First-principles data

HSE06 run on Al1 In1 N4 Sc2 (space group Pm, #6), +1.5% biaxial strain in the (010) plane finished: theoretical smallest direct gap = 2.959 eV
PBE0 run on Al1 In3 P3 Sb1 (space group Pm, #6) finished: theoretical smallest direct gap = 1.539 eV
LDA run on Ag1 Cu1 Se4 Si1 Zn1 (space group I-4, #82) finished: theoretical smallest direct gap = 0.307 eV
PBEsol run on Ba1 Ca3 Cd1 Te5 (space group Cm, #8), on the lattice of BaSrCa3Te5 finished: theoretical smallest direct gap = 1.349 eV